Computed values

With r²SCAN+rVV10, we obtain for trigonal Li<sub>3</sub>TlF<sub>6</sub> [P31c, no. 159] a magnetic moment per atom of 0.00 μB per atom. With r2SCAN, we obtain for orthorhombic ScFeCo [Imma, no. 74] a minimum iron–cobalt bond distance d<sub>min</sub> of 2.46 Å and a minimum scandium–cobalt bond distance d<sub>min</sub> of 2.82 Å. With r2SCAN, we obtain for NiRuGa2 [P4/mmm] a shear modulus G of 89.6 GPa, a Young modulus of 234 GPa, a Poisson's ratio ν of 0.31, a calculated density of 9.73 g cm⁻³, a K of 203 GPa and a universal anisotropy index A^U of 0.38. With r2SCAN, we obtain for orthorhombic Ti<sub>3</sub>MoN<sub>4</sub> [Cmmm, no. 65] a calculated density of 6.38 g cm⁻³, an energy above the convex hull of competing phases of 64 meV/atom, a cohesive energy per atom of 6.38 eV/atom and a density of states at the Fermi energy of 0.40 per eV per atom. With r²SCAN+rVV10, we obtain for monoclinic Pb<sub>2</sub>Br<sub>3</sub>Cl [C2/m, no. 12] a minimum lead–chlorine bond distance d<sub>min</sub> of 2.94 Å and a minimum lead–bromine bond distance d<sub>min</sub> of 2.99 Å. Calculations on an I-42d CaGeN<sub>2</sub>(110)/P2<sub>1</sub>2<sub>1</sub>2<sub>1</sub> GeF<sub>2</sub>(100) junction with r²SCAN+rVV10 with HSE06 band edges yield a ΔE<sub>v</sub> (CaGeN<sub>2</sub> relative to GeF<sub>2</sub>) of 1.75 eV and a ΔE<sub>c</sub> (CaGeN<sub>2</sub> relative to GeF<sub>2</sub>) of 0.62 eV. With HSE03, we obtain for a Sn<sub>Ti</sub> center (site 4 of 4) in monoclinic HfTi<sub>4</sub>NbN<sub>6</sub> [Pm, no. 6] (1 of 8 replaced) a density of electronic states g(E) within roughly 0.4 eV on either side of the Fermi level of 0.306 states/eV per atom. With DD-r²SCANH, we obtain for rhombohedral NaLuPoTe [R-3m, no. 166] ((2,2) superlattice) a calculated electronic band gap of 2.11 eV. With PBEsol, we obtain for orthorhombic tin disulfide (SnS<sub>2</sub>) [Pbca, no. 61] (lattice parameters set to ZrS<sub>2</sub> values) a softest optical mode frequency at q = 0 (negative if unstable) of -43.63 1/cm. Calculations on C5H6MnN2O6 [P21/c] with r²SCAN+U+rVV10 yield an enthalpy of formation of -0.84 eV/atom. With HSE06, we obtain for a neutral Bi<sub>As</sub> center in monoclinic Sc<sub>4</sub>AsSb<sub>2</sub>Bi [P2/m, no. 10] (pure-element reservoirs, 32-atom supercell) (remark: doubtful: it includes the strain energy of another functional's geometry) a formation energy of 1.25 eV. Calculations on orthorhombic Pt<sub>13</sub>Cu<sub>3</sub> [Amm2, no. 38] with r2SCAN yield a Pt 5d partial density of states at the Fermi level per eV per Pt atom of 1.36 and a Cu 3d partial density of states at the Fermi level per eV per Cu atom of 0.36. Calculations on rhombohedral Rb<sub>8</sub>I<sub>4</sub>Br<sub>3</sub>Cl [R-3m, no. 166] with r²SCAN+rVV10 yield an average on-site harmonic force constant for rubidium of 28 N/m, an average on-site harmonic force constant for iodine of 29 N/m, an average on-site harmonic force constant for bromine of 28 N/m and an average on-site harmonic force constant for chlorine of 22 N/m. With r²SCAN+rVV10, we obtain for triclinic C<sub>14</sub>H<sub>20</sub>N<sub>2</sub>O [P-1, no. 2] a conduction-band effective mass at 14° from the a axis of 1.9 m_e, an effective mass of electrons at an angle of 4° to the crystallographic b axis of 6.7 m_e and an electron effective mass along a direction 2° from the reciprocal axis c* of 15 m_e. Calculations on cubic ScMgRhGa [F-43m, no. 216] with r2SCAN yield a reflectivity (450 nm) of 39 %, a reflectivity (550 nm) of 38 %, a reflectivity (633 nm) of 40 % and a reflectivity (650 nm) of 49 %. Calculations on monoclinic Li<sub>3</sub>InF<sub>6</sub> [P2<sub>1</sub>/c, no. 14] with HSE06 yield a calculated electronic band gap of 7.69 eV. With LDA, we obtain for Zr2TeSeS2 [Pm] (1 + 1 superlattice) (remark: doubtful: it includes the strain energy of another functional's geometry) an enthalpy of formation of -1.37 eV/atom. With Boltzmann equation in PET-MAD, on a structure that the potential relaxed and DFT didn't, we obtain for orthorhombic beryllium chloride (BeCl<sub>2</sub>) [Pmc2<sub>1</sub>, no. 26] (temperature: 300) a MLIP-BTE ⟨κ<sub>lat</sub>⟩ at 300 K of 9.39 W/(m K), a lattice thermal conductivity along the most conductive direction at 300 K from the Boltzmann transport equation with a machine-learned potential of 20.00 W/(m K), a min. principal κ<sub>L</sub> (300 K, BTE, MLIP) of 0.54 W/(m K), a highest-to-lowest directional ratio of lattice thermal conductivity κ<sub>l</sub> at 300 K obtained by solving the BTE with a machine learning potential (MLP) of 37.36, a mean lattice contribution to the thermal conductivity at 300 K with all elements monoisotopic (Boltzmann equation, machine-learnt potential) of 9.91 W/(m K) and an average phonon broadening relative to mode frequency at 300 K from the BTE with a machine-learning force field of 1.10 %. With PBEsol, we obtain for hexagonal dinickel germanide (Ni<sub>2</sub>Ge) [P6<sub>3</sub>/mmc, no. 194] (-1% equibiaxial strain in (11-20)) a softest optical mode frequency at q = 0 (negative if unstable) of 90.28 1/cm. Calculations on monoclinic La<sub>2</sub>GaAlO<sub>6</sub> [C2/m, no. 12] (at a temperature of 300 K) with r2SCAN yield an a-axis phonon thermal conductivity κ<sub>ph</sub> of 4.6 W/(m K), a phonon thermal conductivity along b of 5.5 W/(m K) and a lattice thermal conductivity κ<sub>l</sub> in the c direction of 5.8 W/(m K). Calculations on monoclinic VP<sub>2</sub>O<sub>7</sub> [C2/c, no. 15] with r²SCAN+U yield a magnetic moment per atom of 0.00 μB per atom. Calculations on cubic TaFeRhGa [F-43m, no. 216] with r2SCAN yield a reflectivity (450 nm) of 49 %, a reflectivity (550 nm) of 48 %, a reflectivity (633 nm) of 48 % and a reflectivity (650 nm) of 48 %. Calculations on Hf on Al's site in amorphous Al2O3 (mean over sites) with HSE06 (remark: this method failed its lab check; a learned potential made the glass) yield an ε(+1/0) − E<sub>v</sub> of 5.02 eV, an E<sub>c</sub> − ε(+1/0) of 0.44 eV, an ε(0/-1) − E<sub>v</sub> of 4.79 eV, an E<sub>c</sub> − ε(0/-1) of 0.67 eV, an ε(+1/-1) − E<sub>v</sub> of 4.91 eV and an E<sub>c</sub> − ε(+1/-1) of 0.56 eV. Calculations on rhombohedral ZnS<sub>2</sub>C<sub>2</sub>Se<sub>6</sub>F<sub>6</sub> [R-3, no. 148] (at 6 GPa) with r²SCAN+D3(BJ) yield a relative change in volume ΔV/V<sub>0</sub> of -18.02 %. Calculations on diamond(111) contacted by RhGe with r²SCAN with HSE06 band edges (remark: this method failed its lab check) yield an electron barrier height of 4.24 eV and a hole barrier height of 1.06 eV. Calculations on Sr2ScO3Br [P4/nmm] with r²SCAN+rVV10 yield an energy above the convex hull of 0.0 meV/atom, a cohesive energy per atom of 5.87 eV/atom and a calculated density of 4.73 g cm⁻³. With HSE06, we obtain for trigonal CsNpVCl<sub>6</sub> [P312, no. 149] a calculated electronic band gap of 3.78 eV. With r2SCAN, we obtain for triclinic GaPSeS<sub>3</sub> [P1, no. 1] (at a temperature of 600 K) a median free path ℓ of the phonons that carry heat of 25 nm, a median speed of heat-carrying phonons of 2.3 km s⁻¹ and a κ-weighted median phonon relaxation time of 9.8 ps. Calculations on tetragonal TaNbC<sub>2</sub> [P4/mmm, no. 123] with r2SCAN yield an average volume per atom of 11.2 Å^3/atom. With r²SCAN+U, we obtain for CuCr2(P2O7)2 [P21/c] a pressure coefficient of the band gap dE_g/dP of 37.3 meV/GPa, a calculated volume deformation potential of the band gap a<sub>V</sub> of -2.52 eV, a calculated V(∂E<sub>g</sub>^dir/∂V) of -2.55 eV, a relative change in magnetic moment per unit volumetric strain, (dM/M)/(dV/V) of 0.01 and a K of 67.7 GPa. With r2SCAN, we obtain for trigonal SrMgCu<sub>2</sub>Si<sub>2</sub> [P-3m1, no. 164] a volume-normalized absorption cross section of a small nanosphere in water (400–700 nm) of 15 μm²/μm³ and a volume-normalized absorption cross section of a small nanosphere in water (700–1350 nm) of 11 μm²/μm³. Calculations on orthorhombic CaYFe<sub>2</sub>O<sub>6</sub> [Pmn2<sub>1</sub>, no. 31] with HSE06 yield a largest magnitude of the magnetisation integrated over one Fe-centred atomic sphere of 3.93 μ_B.